Simulation summary

With MS-B86bl, we obtain for YTaN2 (yttrium tantalum nitride) in P6_3/mmc a volume of the conventional unit cell (Z = 2) of 96.71 Å³.

Calculations on BeZn4SSe4 in R3m with r2SCAN meta-GGA yield a unit-cell volume (hexagonal axes) of 629.6 Å³ and a number of atoms in the cell of 30.

With PBE0, we obtain for Ca3Al8RhO16 (calcium aluminum rhodium oxide) in Cm a conventional cell volume of 572.3 Å³, a number of atoms in the cell of 56 and a volume per atom of 10.22 Å³.

Calculations on LiPa2UO8 in F222 with r2SCAN meta-GGA yield a unit cell volume (48 atoms) of 602.9 Å³.

With r2SCAN meta-GGA, we obtain for intermetallic Y12Fe6Al in Im-3 a volume of the unit cell of 943.5 Å³ and a number of formula units Z of 2.

Calculations on BeCuAgGeS4 in I-4 with r²SCAN+SOC yield a cell volume V (16 atoms) of 295.4 Å³ and a volume per atom of 18.46 Å³.

Calculations on SiSn in P3m1 with optB88-vdW yield a unit cell volume of 166.8 Å³ and a number of formula units Z of 3.

Calculations on LiSb3O4Br2 in Amm2 with r²SCAN+D4+SOC yield a volume of the unit cell (20 atoms) of 346.5 Å³.

Calculations on Pb4SnSe4Te in R3m with PET-OMAD-S (machine-learned potential) yield a unit cell volume (hexagonal axes) of 868.6 Å³ and a number of atoms in the cell of 30.

With rMS-RPBEl, we obtain for K2NiF4-type Rb2ZnF4 in I4/mmm a conventional cell volume (Z = 2) of 259.7 Å³.

With rev-vdW-DF2, we obtain for ZrSnTe10 (zirconium tin telluride) in Amm2 a conventional cell volume of 823.1 Å³ and a number of atoms in the cell of 24.

Calculations on K2PCl5 in I4mm with DFT-LDA yield a unit-cell volume (Z = 2) of 401.0 Å³.

Calculations on Al3GaP2As2 in Pm with MACE-MPA-0 (machine-learned potential) yield a volume of the conventional unit cell of 177.3 Å³ and a number of formula units Z of 1.

With r²SCAN-L, we obtain for CaLaPd2As2 in P-3m1 a volume of the conventional unit cell (6 atoms) of 131.9 Å³ and a volume per atom of 21.98 Å³.

Calculations on W5TaN6 (tungsten tantalum nitride) in P3m1 with HSE06 hybrid DFT yield a unit cell volume of 141.1 Å³ and a number of formula units Z of 1.

Calculations on intermetallic BaMg in P4/mmm with rMS-RPBEl yield a volume of the unit cell of 85.86 Å³, a number of formula units Z of 1 and a volume per atom of 42.93 Å³.